compound  symmetry  method  result
rhombohedral ordered Ga1.5Al0.5O3  No. 148  r2SCAN  theoretical density 5.90 g cm⁻³; energy above the convex hull of competing phases 21 meV per atom; cohesive energy per atom 5.29 eV atom⁻¹
orthorhombic AlAuBa  No. 62  r2SCAN  theoretical density 6.805 g cm⁻³; mean nearest-neighbour distance 2.830 Å; lattice constant a 7.809 Å; b-axis length 4.401 Å; lattice constant c 10.26 Å; average nearest-neighbor distance at the 16-coordinate Ba site 3.867 Å